Computed values

crystal; space group; theory; result
bcc Fe; Im-3m; PBEsol; "unit cell volume (2 atoms) 21.85 Å³; volume per atom 10.92 Å³"
orthorhombic Rh₂W; Cmcm; r²SCAN; "unit cell volume 171.1 Å³; number of formula units Z 4; volume per atom 14.26 Å³"
tetragonal GeZr₄O₁₀; I4/mmm; PET-OMAD-S (machine-learned potential); "unit cell volume 315.7 Å³; number of formula units Z 2"
MgPt5Al4; P4/mmm; r²SCAN; unit cell volume (10 atoms) 146.6 Å³
monoclinic RuLu₂O₆; Pc; r²SCAN; unit cell volume (Z = 4) 440.3 Å³
orthorhombic Ga₅As₃S₃; Pmm2; r²SCAN+rVV10; "unit cell volume (11 atoms) 247.3 Å³; volume per atom 22.48 Å³"
orthorhombic AuZr₄N₂; Cmcm; r²SCAN; unit cell volume (Z = 4) 449.1 Å³
VMo; Cmmm; r²SCAN+SOC; "unit cell volume 57.60 Å³; number of formula units Z 2; volume per atom 14.40 Å³"
rhombohedral CuLi₃F₆; R3; SevenNet-0 (machine-learned potential); "unit cell volume (hexagonal axes) 304.5 Å³; number of formula units Z 3"
orthorhombic Zn₂RhCa; Cmcm; LDA; "unit cell volume (Z = 4) 272.2 Å³; volume per atom 17.02 Å³"
monoclinic Sn₂Cu₃Ag₃; Pm; PET-OMat-S (machine-learned potential); unit cell volume (Z = 2) 273.5 Å³
CaCoNiSiGe; P4mm; r²SCAN; "unit cell volume 310.5 Å³; number of formula units Z 4"
Ag2In2IClBr2; P4mm; r²SCAN; "unit cell volume (8 atoms) 282.5 Å³; volume per atom 35.31 Å³"
orthorhombic PdNiGe₂; Pmn2₁; MACE-MPA-0 (machine-learned potential); "unit cell volume (8 atoms) 121.2 Å³; volume per atom 15.15 Å³"
rhombohedral RhLuH₆; R3̄m; MS0; unit cell volume (hexagonal axes, Z = 3) 185.7 Å³
InAl2P2As; I-4m2; GFN1-xTB (tight binding); "unit cell volume 274.4 Å³; number of atoms in the cell 12"
Sr2Y2Se5; P4/mmm; r²SCAN; "unit cell volume 267.9 Å³; number of atoms in the cell 9; volume per atom 29.77 Å³"
orthorhombic In₄PAsSb₂; Ama2; MACE-MPA-0 (machine-learned potential); "unit cell volume 1017 Å³; number of formula units Z 4"
tetragonal Cd₄CsAs₃; P4/mmm; r²SCAN; unit cell volume (Z = 1) 224.8 Å³
PbS2; Pa-3; rev-vdW-DF2; unit cell volume (12 atoms) 331.2 Å³
orthorhombic CuAl₂O₄H; Pmn2₁; r²SCAN+D4; "unit cell volume 140.2 Å³; number of formula units Z 2"
orthorhombic CdBa₂Sb₂; Cmc2₁; WC; "unit cell volume 726.2 Å³; number of formula units Z 4"
tetragonal IrCs₂Br₅; P4/mmm; PBEsol; unit cell volume (8 atoms) 288.1 Å³
YZr5Si5O20(PO4); C222; r²SCAN; "unit cell volume 1603 Å³; number of formula units Z 4"